DFT results

compound; space group; theory; HSE06 electron DOS mass [m_e]
KLiZn3O4; Cm; HSE06 with spin-orbit coupling where it matters, at 300 K; 0.35